Calculated properties

NbRhPtCu in I-4m2 by DFT-PBEsol -> lowest ω_opt(Γ) (< 0 if imaginary) 147.8 1/cm, phonon contribution to the basal-plane electrical resistivity at 300 K 11.61 μΩ·cm, phonon-limited resistivity along the c axis at 300 K 6.850 μΩ·cm, electron-phonon mass enhancement parameter λ 0.213, electronic MFP λe (T = 300 K) 12.15 nm
NiSnF6 in R-3, -3% uniaxial strain along [0001] by MACE-MPA-0 (machine-learned potential) -> lowest ω_opt(Γ) (< 0 if imaginary) 112.3 1/cm
YAu in Cmcm by PET-OMat-S (machine-learned potential) -> lowest ω_opt(Γ) (< 0 if imaginary) 64.51 1/cm
Ta5W3 in Im-3m by rev-vdW-DF2 -> lowest ω_opt(Γ) (< 0 if imaginary) 122.4 1/cm
TaNi₅ intermetallic in No. 65 by MACE-MPA-0 (machine-learned potential) -> lowest ω_opt(Γ) (< 0 if imaginary) 129.8 1/cm
In5PSb4 in R3m, +3% biaxial strain in the (0001) plane, other dimensions held by MACE-MPA-0 (machine-learned potential) -> lowest ω_opt(Γ) (< 0 if imaginary) 27.07 1/cm
tantalum silicide Ta₂Si in No. 140, biaxially strained by +2.4% in the (110) plane, cell otherwise fixed by hybrid DFT (HSE06) -> lowest ω_opt(Γ) (< 0 if imaginary) 85.93 1/cm
BAl₂N₃ in No. 9, -2% isotropic strain within the (100) plane by DFT-PBEsol -> lowest ω_opt(Γ) (< 0 if imaginary) 240.6 1/cm, mean electronic dielectric constant ε∞ 4.845, direction-averaged n(0) 2.201
HfZrRuZn intermetallic in No. 139 by DFT (r2SCAN) -> lowest ω_opt(Γ) (< 0 if imaginary) 94.14 1/cm
Mn₂FeCo intermetallic in No. 25, external pressure of 4 GPa by MEAM (force field) -> lowest ω_opt(Γ) (< 0 if imaginary) 113.7 1/cm
CsRbPb2F6 in Pm by DFT-PBEsol -> lowest ω_opt(Γ) (< 0 if imaginary) -29.48 1/cm, mean electronic dielectric constant ε∞ 2.557, direction-averaged n(0) 1.599
PbMnBr₂I₂ in No. 12 by MACE-MPA-0+D3(BJ) (machine-learned potential) -> lowest ω_opt(Γ) (< 0 if imaginary) 39.23 1/cm
NiTi intermetallic in No. 11, under uniaxial strain of +2% in the [100] direction, other dimensions fixed by hybrid DFT (HSE06) -> lowest ω_opt(Γ) (< 0 if imaginary) 158.2 1/cm
AuCu₂SbS₄ in No. 121, uniaxial [001] strain of +2% by DFT-PBEsol -> lowest ω_opt(Γ) (< 0 if imaginary) 13.15 1/cm
KHBrI in Pm by PET-MAD-S 1.6 (machine-learned potential) -> lowest ω_opt(Γ) (< 0 if imaginary) 39.68 1/cm
MoCr7 in I4/mmm, -2% biaxial strain in the (001) plane by DFT (r2SCAN) -> lowest ω_opt(Γ) (< 0 if imaginary) 189.0 1/cm
Nb₂ZnGa₅ intermetallic in No. 65 by DFT (r2SCAN) -> lowest ω_opt(Γ) (< 0 if imaginary) 73.11 1/cm
TiIr intermetallic in No. 65, +0.75% isotropic strain within the (001) plane by GAM -> lowest ω_opt(Γ) (< 0 if imaginary) 90.92 1/cm
Mo₃S₅Se in No. 8 by rVV10 -> lowest ω_opt(Γ) (< 0 if imaginary) 77.49 1/cm
W2Nb in Cmmm by PET-OMat-S (machine-learned potential) -> lowest ω_opt(Γ) (< 0 if imaginary) 119.1 1/cm
SrLi2SiTe4 in I-42m, +2.4% biaxial strain in the (001) plane, other dimensions held by MACE-MPA-0 (machine-learned potential) -> lowest ω_opt(Γ) (< 0 if imaginary) 39.59 1/cm
ScInB₂O₆ in No. 148 by PET-OMat-S (machine-learned potential) -> lowest ω_opt(Γ) (< 0 if imaginary) 171.0 1/cm
Ba₄BiSbO₈ in No. 65 by SevenNet-0+D3(BJ) (machine-learned potential) -> lowest ω_opt(Γ) (< 0 if imaginary) -80.24 1/cm
tin silicide SnSi₄ in No. 119, fixed GeSi₄ cell by DFT (r2SCAN) -> lowest ω_opt(Γ) (< 0 if imaginary) 56.33 1/cm
cesium lithium platinum fluoride CsLiPtF₆ in No. 149 by DFT (r2SCAN) -> lowest ω_opt(Γ) (< 0 if imaginary) 45.91 1/cm, mean electronic dielectric constant ε∞ 2.193, direction-averaged n(0) 1.481, ne − no -0.017
Mg2CdZnO4 in Pmmm by DFT (r2SCAN) -> lowest ω_opt(Γ) (< 0 if imaginary) 126.8 1/cm, mean electronic dielectric constant ε∞ 4.085, direction-averaged n(0) 2.021
Sc₃As₂S in No. 71, external pressure of 5 GPa by DFT (r2SCAN) -> lowest ω_opt(Γ) (< 0 if imaginary) 122.3 1/cm
Lu₃ScTe₃O₄ in No. 38 by DFT-PBEsol -> lowest ω_opt(Γ) (< 0 if imaginary) 18.54 1/cm
lanthanum yttrium gallium silicide LaYGaSi in No. 38 by hybrid DFT (HSE06) -> lowest ω_opt(Γ) (< 0 if imaginary) 120.8 1/cm
magnesium cadmium tin sulfide MgCdSnS₃ in No. 156, +0.5% isotropic strain within the (11-20) plane by DFT-PBEsol -> lowest ω_opt(Γ) (< 0 if imaginary) 65.19 1/cm
PdPt₅Ag₂ intermetallic in No. 71 by EAM (force field) -> lowest ω_opt(Γ) (< 0 if imaginary) 69.64 1/cm
AuB in I4/mmm, on the lattice of PtB by hybrid DFT (HSE06) -> lowest ω_opt(Γ) (< 0 if imaginary) 42.24 1/cm